Calculated properties

| Formula | Symmetry | Method | Remark | Result |
|---|---|---|---|---|
| orthorhombic CrMn$_2$SiC | Cmcm | r2SCAN | - | D$_{calc}$ 6.00 g/cm³; atomisation energy per atom 4.60 eV atom⁻¹; electronic density of states at the Fermi level N(E$_F$) 0.492 per eV per atom |
| monoclinic CuRuO$_2$ | P2$_1$/m | r2SCAN | - | D$_{calc}$ 7.21 g/cm³; atomisation energy per atom 4.74 eV atom⁻¹ |
| trigonal In$_2$Al$_2$C | P$\bar{3}$m1 | r2SCAN | - | D$_{calc}$ 5.54 g/cm³; atomisation energy per atom 3.87 eV atom⁻¹; electronic density of states at the Fermi level N(E$_F$) 0.292 per eV per atom |
| monoclinic Ni$_4$GeB | P2$_1$/m | r2SCAN | - | D$_{calc}$ 8.52 g/cm³; E$_{compound}$ − E$_{competing}$ phases 64 meV per atom; atomisation energy per atom 4.98 eV atom⁻¹; electronic density of states at the Fermi level N(E$_F$) 0.54 per eV per atom |
| cubic Yb$_2$V$_2$O$_7$ | Fd$\bar{3}$m | r2SCAN | - | D$_{calc}$ 7.60 g/cm³; E$_{compound}$ − E$_{competing}$ phases 36 meV per atom; atomisation energy per atom 6.09 eV atom⁻¹ |
| tetragonal Na$_4$(BH$_4$)$_3$Br | P$\bar{4}$2m | r2SCAN+rVV10 | - | D$_{calc}$ 1.73 g/cm³; E$_{compound}$ − E$_{competing}$ phases 0 meV per atom; atomisation energy per atom 3.18 eV atom⁻¹ |
| Sr₃AsIBr₂ | P4/mmm | r2SCAN | - | D$_{calc}$ 4.034 g/cm³; mean nearest-neighbour distance 3.125 angstrom; length of lattice vector a 6.428 angstrom; c-axis length 6.221 angstrom; I-site bond length averaged over the 4 nearest neighbours 3.214 angstrom |
| amorphous Hf$_{0.7}$Sr$_{0.19}$Zr$_{0.11}$O$_x$ | - | r2SCAN+rVV10 | a learned potential made the glass | material density 7.83 g/cm³ |
| trigonal PbCdTeO$_6$ | P$\bar{3}$1c | r2SCAN+rVV10 | - | D$_{calc}$ 7.59 g/cm³; atomisation energy per atom 3.84 eV atom⁻¹ |
| monoclinic MnNb$_2$Se$_6$ | C2/m | r2SCAN+rVV10 | - | D$_{calc}$ 5.92 g/cm³ |
| Sr15LaAcHf15O48 | P1 | r2SCAN0 | - | D$_{calc}$ 7.73 g/cm³; E$_{compound}$ − E$_{competing}$ phases 18 meV per atom |
| triclinic Sr$_8$Zn$_4$Ta$_3$SbO$_{20}$F$_4$ | P1 | r2SCAN+rVV10 | - | D$_{calc}$ 6.60 g/cm³; E$_{compound}$ − E$_{competing}$ phases 18 meV per atom; atomisation energy per atom 5.76 eV atom⁻¹ |
| amorphous Co76B24 | - | r2SCAN | a learned potential made the glass | material density 8.29 g/cm³ |
| rhombohedral K$_4$YBi$_3$S$_8$ | R$\bar{3}$m | r2SCAN+rVV10 | - | D$_{calc}$ 4.47 g/cm³; E$_{compound}$ − E$_{competing}$ phases 20 meV per atom; atomisation energy per atom 3.76 eV atom⁻¹ |
| YMo2Mn | P-1 | r2SCAN | - | D$_{calc}$ 7.18 g/cm³; E$_{compound}$ − E$_{competing}$ phases 129 meV per atom; atomisation energy per atom 4.56 eV atom⁻¹; electronic density of states at the Fermi level N(E$_F$) 0.81 per eV per atom |
| orthorhombic NbAuSn$_2$ | Imma | r2SCAN | - | D$_{calc}$ 10.02 g/cm³; E$_{compound}$ − E$_{competing}$ phases 177 meV per atom; atomisation energy per atom 4.07 eV atom⁻¹; electronic density of states at the Fermi level N(E$_F$) 0.52 per eV per atom |